## glassy LaAlO₃, N in an interstitial position (Nᵢ), arithmetic mean over sites
HSE results
remark: this method missed its lab check; a learned potential made the glass; only 3 of 6 sites gave a value
ε_vert(+1→0) − E_VBM: 3.89 eV
E_CBM − ε_vert(+1→0): 1.35 eV

## glassy Hf₂Si₂N₂O₅, holes trapped by the film itself, arithmetic mean over sites
HSE results
remark: this method missed its lab check in oxides; a learned potential made the glass; only 1 of 6 sites gave a value
ε_vert(+1→+2) − E_VBM: -0.71 eV
E_CBM − ε_vert(+1→+2): 5.01 eV

## glassy ZrSiO₄, H in an interstitial position (Hᵢ), arithmetic mean over sites
HSE results
remark: this method missed its lab check; a learned potential made the glass; only 1 of 6 sites gave a value
ε_vert(+1→0) − E_VBM: 5.60 eV
E_CBM − ε_vert(+1→0): 0.03 eV

## glassy Al₂HfO₅, substitutional Cd impurity at the Al site (Cd(Al)), arithmetic mean over sites
HSE results
remark: this method missed its lab check; a learned potential made the glass; only 1 of 6 sites gave a value
ε_vert(-1→0) − E_VBM: 0.02 eV
E_CBM − ε_vert(-1→0): 5.86 eV

## glassy Zr₂Al₂O₇, N in an interstitial position (Nᵢ), arithmetic mean over sites
HSE results
remark: this method missed its lab check; a learned potential made the glass
ε_vert(0→+1) − E_VBM: 0.36 eV
E_CBM − ε_vert(0→+1): 4.86 eV
ε_vert(0→-1) − E_VBM: 4.63 eV
E_CBM − ε_vert(0→-1): 0.64 eV
ε_vert(-1→0) − E_VBM: 0.83 eV
E_CBM − ε_vert(-1→0): 4.39 eV

## glassy WO₃, interstitial O (Oᵢ), arithmetic mean over sites
HSE results
remark: this method missed its lab check; a learned potential made the glass; often inside a band
ε_vert(+1→0) − E_VBM: 3.86 eV
E_CBM − ε_vert(+1→0): -0.11 eV

## glassy Si₂N₂O, substitutional Ga impurity at the Si site (Ga(Si)), arithmetic mean over sites
HSE results
remark: this method missed its lab check in oxides; a learned potential made the glass; only 1 of 6 sites gave a value
ε_vert(-2→-1) − E_VBM: 3.18 eV
E_CBM − ε_vert(-2→-1): 1.53 eV

## glassy InGaZnO₄, substitutional Li impurity at the Zn site (Li(Zn)), arithmetic mean over sites
HSE results
remark: this method missed its lab check; a learned potential made the glass; only 1 of 6 sites gave a value
ε_vert(-1→0) − E_VBM: -0.19 eV
E_CBM − ε_vert(-1→0): 2.69 eV

## glassy Al₂MgO₄, N in an interstitial position (Nᵢ), arithmetic mean over sites
HSE results
remark: this method missed its lab check; a learned potential made the glass
ε_vert(-2→-1) − E_VBM: 0.63 eV
E_CBM − ε_vert(-2→-1): 4.60 eV
ε_vert(-3→-2) − E_VBM: 1.50 eV
E_CBM − ε_vert(-3→-2): 3.67 eV

## glassy HfO₂, substitutional Sn impurity at the Hf site (Sn(Hf)), arithmetic mean over sites
HSE results
remark: this method missed its lab check; a learned potential made the glass; only 3 of 6 sites gave a value
ε_vert(+1→0) − E_VBM: 2.63 eV
E_CBM − ε_vert(+1→0): 3.01 eV

## glassy GeO₂, Cu in an interstitial position (Cuᵢ), arithmetic mean over sites
HSE results
remark: this method missed its lab check; a learned potential made the glass
ε_vert(-1→0) − E_VBM: 2.17 eV
E_CBM − ε_vert(-1→0): 3.07 eV

## glassy La₂Si₂O₇, substitutional Cu impurity at the Si site (Cu(Si)), arithmetic mean over sites
HSE results
remark: this method missed its lab check; a learned potential made the glass; only 3 of 6 sites gave a value
ε_vert(-1→0) − E_VBM: 0.00 eV
E_CBM − ε_vert(-1→0): 5.85 eV

## amorphous Ga2O3, O vacancy, mean over sites
HSE results
remark: this method missed its lab check; a learned potential made the glass
ε_vert(-1→0) − E_VBM: 2.69 eV
E_CBM − ε_vert(-1→0): 1.07 eV
ε_vert(-2→-1) − E_VBM: 2.79 eV
E_CBM − ε_vert(-2→-1): 0.98 eV

## glassy Nb₂O₅, substitutional H impurity at the O site (H(O)), arithmetic mean over sites
HSE results
remark: this method missed its lab check; a learned potential made the glass
ε_vert(0→+1) − E_VBM: 2.77 eV
E_CBM − ε_vert(0→+1): 1.54 eV

## glassy Si₄N₂O₅, substitutional F impurity at the O site (F(O)), arithmetic mean over sites
HSE results
remark: this method missed its lab check in oxides; a learned potential made the glass; HSE06 spreads holes too much in silica; only 2 of 6 sites gave a value
ε_vert(+1→0) − E_VBM: 5.19 eV
E_CBM − ε_vert(+1→0): 0.58 eV

## glassy SiO₂, substitutional N impurity at the O site (N(O)), arithmetic mean over sites
HSE results
remark: this method missed its lab check; a learned potential made the glass; HSE06 spreads holes too much in silica; often inside a band
ε_vert(0→+1) − E_VBM: -0.20 eV
E_CBM − ε_vert(0→+1): 7.70 eV